{"compound": "Ca2Rh3P2", "space_group": "C2/m, monoclinic", "method": "DFT (r2SCAN)", "bulk modulus B0 [GPa]": 83}
{"compound": "Nb6Si2O11", "space_group": "C2/m, monoclinic", "method": "DFT (r2SCAN)", "bulk modulus B0 [GPa]": 162}
{"compound": "Y6SbAs2S3", "space_group": "C2/m, monoclinic", "method": "DFT (r2SCAN)", "bulk modulus B0 [GPa]": 83}
{"compound": "TaBSe", "space_group": "R-3m, rhombohedral", "method": "r²SCAN+D4", "bulk modulus B0 [GPa]": 72}
{"compound": "Al2AsP", "space_group": "P-4m2, tetragonal", "method": "DFT (r2SCAN)", "bulk modulus B0 [GPa]": 83}
{"compound": "Pb4HgSeTe4", "space_group": "I4/mmm, tetragonal", "method": "DFT-PBEsol", "bulk modulus B0 [GPa]": 42}
{"compound": "FeO(OH)·H2O", "space_group": "Cmc2_1, orthorhombic", "method": "r²SCAN+U+rVV10", "bulk modulus B0 [GPa]": 92}
{"compound": "Rb2Au3", "space_group": "Immm, orthorhombic", "method": "DFT (r2SCAN)", "bulk modulus B0 [GPa]": 37}
{"compound": "gray arsenic", "method": "HSE06+D3", "bulk modulus B0 [GPa]": 64, "experiment": "bulk modulus = 59 GPa"}
{"compound": "Ge3TeSe2", "space_group": "P-3m1", "method": "r²SCAN+rVV10", "bulk modulus B0 [GPa]": 32}
{"compound": "rock-salt ZrC", "space_group": "Fm-3m", "method": "DFT-PBEsol", "bulk modulus B0 [GPa]": 237, "experiment": "bulk modulus = 223 GPa (cubic, 293 K, polycrystal average from single-crystal data)"}
{"compound": "TaNb14In", "space_group": "P4/mmm, tetragonal", "method": "DFT (r2SCAN)", "bulk modulus B0 [GPa]": 170}
{"compound": "Y2MnO5", "space_group": "C2/m, monoclinic", "method": "DFT-PBEsol", "bulk modulus B0 [GPa]": 150}
{"compound": "Sr2RhHfO6", "space_group": "Fm-3m, cubic", "method": "DFT (r2SCAN)", "bulk modulus B0 [GPa]": 182}
{"compound": "Y2Tc3Al", "space_group": "R-3m, rhombohedral", "method": "DFT (r2SCAN)", "bulk modulus B0 [GPa]": 148}
{"compound": "Ca2NiRuSn4", "space_group": "Amm2, orthorhombic", "method": "DFT (r2SCAN)", "bulk modulus B0 [GPa]": 72}
{"compound": "B2 YIr", "space_group": "Pm-3m, cubic", "method": "DFT (r2SCAN)", "bulk modulus B0 [GPa]": 137}
{"compound": "SrRuSi3", "space_group": "I4mm, tetragonal", "method": "DFT-PBEsol", "bulk modulus B0 [GPa]": 107}
{"compound": "Ga4PAs2Sb", "space_group": "Pmm2, orthorhombic", "method": "GFN1-xTB (tight binding)", "bulk modulus B0 [GPa]": 59}
{"compound": "SnGe3S4", "space_group": "Pm, monoclinic", "method": "r²SCAN+rVV10", "bulk modulus B0 [GPa]": 31}
{"compound": "Ti6InAl", "space_group": "P-6m2, hexagonal", "method": "DFT (r2SCAN)", "bulk modulus B0 [GPa]": 109}
{"compound": "BaSr2S3", "space_group": "P-3m1", "method": "PET-OMAD-S (machine-learned potential)", "bulk modulus B0 [GPa]": 47}
{"compound": "CaIr2Zn2B", "space_group": "P4/mmm, tetragonal", "method": "DFT (r2SCAN)", "bulk modulus B0 [GPa]": 143}
{"compound": "Sc3SnB", "space_group": "Pm-3m, cubic", "method": "r²SCAN+rVV10", "bulk modulus B0 [GPa]": 90}